Formula & Space group & Method & Remark & Result \\
\hline
Ag$_{2}$RuBr$_{6}$ & R$\bar{3}$ & PBEsol & - & net magnetic moment per formula unit 1.94 μB \\
Sr$_{2}$O(CN$_{2}$) & Pnma & r2SCAN & - & net magnetic moment 0.00 μB/formula unit \\
SbAsO$_{3}$ & C2/c & r²SCAN+rVV10 & - & magnetic moment 0.00 μB per formula unit \\
Cu6HfFeSb4 & I4mm & WC & another spin order may be lower & magnetic moment 2.98 μB/formula unit \\
HoIn & Pm$\bar{3}$m & r2SCAN & 4f moments left out & total magnetic moment per formula unit 0.00 μB \\
BaNi2Ge & Pmmn & r2SCAN & - & total spin moment 0.00 μB per formula unit \\
CuInTe2 & I-42d & r²SCAN+rVV10 & - & total spin moment 0.00 μB/formula unit \\
Ti3CrC & P2/m & r2SCAN & the magnetic order is undecided & magnetic moment 1.48 μB/formula unit \\
Cu$_{2}$B$_{2}$SeS$_{3}$ & C2 & HSE06 & - & total spin moment 0.00 μB per formula unit \\
cobalt metastannate & R$\bar{3}$ & LDA+SOC & other calculations of this phase find no net moment & total magnetic moment 3.00 μB per formula unit \\
CsCu4Sb3 & P4/mmm & r²SCAN+rVV10 & - & net magnetic moment 0.00 μB/formula unit \\
Hf2TiMoO8 & P2/m & PBE & another spin order may be lower & magnetic moment 2.00 μB/formula unit \\
lutetium nickel borocarbide & I4/mmm & r²SCAN+rVV10 & - & magnetic moment per formula unit 0.00 μB \\
K$_{2}$MnVF$_{6}$ & Fm$\bar{3}$m & PBE & - & magnetic moment 2.0 μB per formula unit \\
CsGaPH & P3m1 & HSE06 & - & total magnetic moment per formula unit 0.00 μB \\
schafarzikite (FeSb$_{2}$O$_{4}$) & - & r²SCAN0 & in its own antiferromagnetic order & total spin moment per formula unit 0.00 μB \\
NiCrO(AsO$_{4}$) & C2/c & r²SCAN+U & - & magnetic moment per formula unit 1.00 μB \\
FeAs$_{3}$O$_{9}$ & Cc & r²SCAN+U & - & total magnetic moment 0.00 μB per formula unit \\
VMoTe4 & P-6m2 & PBEsol & - & total magnetic moment per formula unit 0.87 μB \\
cesium hexachloroosmate(IV) & Fm$\bar{3}$m & PBEsol & - & total magnetic moment 2.00 μB/formula unit \\
Cr$_{4}$Ni$_{15}$Ga & P4/mmm & r2SCAN & - & total spin moment 7.89 μB per formula unit \\
L12 NiPd$_{3}$ & - & rev-vdW-DF2 & doubtful & total magnetic moment per formula unit 1.34 μB \\
Mn$_{4}$Co$_{3}$Ni & I4/mmm & rVV10 & - & total magnetic moment 16.98 μB per formula unit \\
MnNi$_{4}$Ge$_{6}$ & I$\bar{4}$2m & HSE06 & another spin order may be lower & total spin moment per formula unit 4.63 μB \\